Calculated properties

Within GFN1-xTB (tight binding), SnGe9 (I-4m2) is found to have a conventional cell volume of 501.2 Å³, a number of formula units Z of 2 and a volume per atom of 25.06 Å³. HAsO3 (Cc) was studied in r²SCAN+rVV10, where its conventional cell volume (40 atoms) equals 373.6 Å³. Within DFT-r2SCAN, Rb4Pb2Ti3O7 (P-1) is found to have a conventional cell volume (64 atoms) of 1470 Å³. lanthanum scandate (P3m1) was studied in PET-OMat-S (machine-learned potential), where its conventional cell volume equals 70.93 Å³ and its number of formula units Z equals 1. Within r²SCAN+rVV10, Na5AuBi2 (Pmm2) is found to have a conventional cell volume (16 atoms) of 473.4 Å³. LaRh (Cmcm) was studied in DFT-r2SCAN, where its conventional cell volume equals 188.8 Å³ and its number of atoms in the cell equals 8. Within PET-OMat-S (machine-learned potential), PtCo3Ti2Si2 (Pm) is found to have a conventional cell volume of 104.9 Å³, a number of atoms in the cell of 8 and a volume per atom of 13.12 Å³. Within DFT-r2SCAN, CoBe5 (F-43m) is found to have a conventional cell volume of 191.3 Å³, a number of formula units Z of 4 and a volume per atom of 7.970 Å³. WZrSiGe3 (C2) was studied in DFT-PBEsol, where its conventional cell volume equals 190.0 Å³ and its number of atoms in the cell equals 12. cubic SrTiO3 (Pm-3m) was studied in DFT-r2SCAN, where its conventional cell volume equals 59.65 Å³ and its number of formula units Z equals 1. Within OFR2, L10 titanium aluminide is found to have a conventional cell volume of 31.75 Å³, a number of formula units Z of 1 and a volume per atom of 15.87 Å³. Within DFT-PBE, FeNi (Pm-3m) is found to have a conventional cell volume of 23.34 Å³ and a number of formula units Z of 1. Within DFT-r2SCAN, HfAlB4 (Pbam) is found to have a conventional cell volume of 222.0 Å³ and a number of atoms in the cell of 24. inverse perovskite Sr3SnO was studied in PET-OMAD-S (machine-learned potential), where its conventional cell volume equals 131.9 Å³, its number of formula units Z equals 1 and its volume per atom equals 26.39 Å³. Within PW91, platinum (Fm-3m) is found to have a conventional cell volume (4 atoms) of 62.76 Å³. Within CHGNet 0.3.0 (machine-learned potential), V2WN3 (P3) is found to have a conventional cell volume (12 atoms) of 120.0 Å³.